{"compound": "BiO6PbSb", "space_group": "P312", "method": "r²SCAN", "unit-cell volume (9 atoms) [Å³]": 138.6}
{"compound": "potassium yttrium telluride KYTe4", "space_group": "P4/nbm", "method": "MS1", "unit-cell volume [Å³]": 418.5, "number of atoms in the cell": 12}
{"compound": "potassium niobium oxide KNbO3", "space_group": "C2/c", "method": "PBEsol", "unit-cell volume (80 atoms) [Å³]": 1405}
{"compound": "CdO2", "space_group": "P42/mnm", "method": "r²SCAN", "unit-cell volume (Z = 2) [Å³]": 77.28, "volume per atom [Å³]": 12.88}
{"compound": "calcium nickel silicide CaNi2Si2", "space_group": "I4/mmm", "method": "MACE-MPA-0 (machine-learned potential)", "unit-cell volume (Z = 2) [Å³]": 155.0, "volume per atom [Å³]": 15.50}
{"compound": "intermetallic Hf5Ga3", "space_group": "P4/mmm", "method": "r²SCAN", "unit-cell volume (8 atoms) [Å³]": 153.7, "volume per atom [Å³]": 19.21}
{"compound": "Sn7C", "space_group": "P-43m", "method": "PBEsol", "unit-cell volume [Å³]": 234.5, "number of atoms in the cell": 8}
{"compound": "strontium hafnium telluride Sr2HfTe4", "space_group": "Pbam", "method": "PBEsol", "unit-cell volume [Å³]": 470.7, "number of formula units Z": 2, "volume per atom [Å³]": 33.62}
{"compound": "HfNbCl6", "space_group": "Fm-3m", "method": "SevenNet-0 (machine-learned potential)", "unit-cell volume (32 atoms) [Å³]": 967.2}
{"compound": "titanium tantalum germanide TiTaGe2", "space_group": "R-3m", "method": "PBE", "unit-cell volume (hexagonal axes, Z = 3) [Å³]": 214.0, "volume per atom [Å³]": 17.83}
{"compound": "magnesium zirconium nitride MgZr3N", "space_group": "Pmmm", "method": "r²SCAN", "unit-cell volume [Å³]": 95.65, "number of formula units Z": 1}
{"compound": "Ca5Au4Tl", "space_group": "P4/mmm", "method": "PBEsol", "unit-cell volume [Å³]": 238.2, "number of formula units Z": 1, "volume per atom [Å³]": 23.82}
{"compound": "intermetallic Y3Ni2Ir7", "space_group": "R-3m", "method": "r²SCAN", "unit-cell volume (hexagonal axes, Z = 3) [Å³]": 602.6}
{"compound": "FeAsO4", "space_group": "I41md", "method": "HSE06", "remark": "doubtful: the run may have ended in a false, metastable or unconverged electronic or spin state", "unit-cell volume (Z = 4) [Å³]": 214.7, "volume per atom [Å³]": 8.945}
{"compound": "PdAu", "space_group": "R-3m", "method": "PET-MAD-S 1.6 (machine-learned potential)", "unit-cell volume (hexagonal axes) [Å³]": 97.79, "number of atoms in the cell": 6, "volume per atom [Å³]": 16.30}
{"compound": "HfSi2", "space_group": "P6222", "method": "PBEsol", "unit-cell volume (Z = 3) [Å³]": 142.1}
{"compound": "manganese nickel silicide MnNiSi", "space_group": "P6_3/mmc", "method": "PBEsol", "unit-cell volume (6 atoms) [Å³]": 66.69, "volume per atom [Å³]": 11.11}
{"compound": "manganese aluminum boride MnAl2B2", "space_group": "P4/mbm", "method": "r²SCAN", "unit-cell volume (10 atoms) [Å³]": 100.4, "volume per atom [Å³]": 10.04}
{"compound": "BaZrSe3", "space_group": "Cmcm", "method": "r2SCAN+rVV10", "unit-cell volume [Å³]": 548.6, "number of formula units Z": 4}
{"compound": "KZr2PbO6", "space_group": "C2/c", "method": "MACE-MPA-0 (machine-learned potential)", "unit-cell volume (40 atoms) [Å³]": 761.4, "volume per atom [Å³]": 19.04}
{"compound": "rutile F2Mn", "method": "revPBE+D3", "remark": "D3 may have made this false", "unit-cell volume (6 atoms) [Å³]": 80.46}
{"compound": "KFeUSe3", "space_group": "Cmcm", "method": "r2SCAN+rVV10", "unit-cell volume [Å³]": 631.7, "number of atoms in the cell": 24}
{"compound": "terbium iron oxide Tb3Fe5O12", "space_group": "Ia-3d", "method": "vdW-DF2", "unit-cell volume [Å³]": 2029, "number of atoms in the cell": 160}
{"compound": "manganese iron boride Mn2FeB2", "space_group": "P4/mbm", "method": "SevenNet-l3i5 (machine-learned potential)", "unit-cell volume [Å³]": 86.61, "number of atoms in the cell": 10}
{"compound": "barium cadmium oxide BaCdO2", "space_group": "P6_3/mmc", "method": "r²SCAN", "unit-cell volume (8 atoms) [Å³]": 182.8, "volume per atom [Å³]": 22.85}
{"compound": "intermetallic MnFeHfGa2", "space_group": "I-4m2", "method": "LDA", "unit-cell volume (Z = 2) [Å³]": 142.0}
{"compound": "barium copper gold oxide Ba2CuAuO2", "space_group": "R-3m", "method": "r²SCAN", "unit-cell volume (hexagonal axes) [Å³]": 468.4, "number of atoms in the cell": 18, "volume per atom [Å³]": 26.02}
{"compound": "SnGe12C3", "space_group": "Pm", "method": "LDA", "unit-cell volume (Z = 1) [Å³]": 289.1}
{"compound": "manganese rhodium phosphide MnRhP", "space_group": "Pnma", "method": "PBE", "unit-cell volume [Å³]": 158.6, "number of atoms in the cell": 12}
{"compound": "CdSeTe3Zn3", "space_group": "R3m", "method": "WC", "unit-cell volume (hexagonal axes) [Å³]": 687.8, "number of formula units Z": 3, "volume per atom [Å³]": 28.66}
{"compound": "Pt2NiAgAl6", "space_group": "P3m1", "method": "r2SCAN+rVV10", "unit-cell volume [Å³]": 155.9, "number of formula units Z": 1}
{"compound": "indium gallium aluminum selenide In2GaAlSe6", "space_group": "P-6m2", "method": "PBEsol", "unit-cell volume [Å³]": 243.3, "number of formula units Z": 1, "volume per atom [Å³]": 24.33}